Simulation summary

Formula & Symmetry & System & Theory & E$_{surf}$ [J/m2] \\
\hline
cubic lead difluoride (111) surface & - & F termination above Pb & r2SCAN & 0.27 \\
CePdIn$_4$ (001) surface & Cmcm & a half-occupied layer of In termination above In and CePdIn & r2SCAN & 1.00 \\
fcc iridium (111) surface & - & - & r2SCAN & 2.53 \\
La$_2$Pt$_3$GaSi$_4$ (112) surface & P-4m2 & - & r2SCAN & 1.23 \\